Computed values

Formula & Symmetry & Case & Theory & Core-level shift (CLS) [eV] & Core-level shift in the initial-state approximation [eV] & Final-state screening contribution to the chemical shift [eV] \\
\hline
SiNF & Pmn21 & F 1s core level, reference: LiF, in space group 225 & r2SCAN & 2.73 & 3.28 & -0.55 \\